Calculated properties

r²SCAN run on ErPd2Ge [Pnma], (110) surface plane finished: surface energy = 1.3 J/m2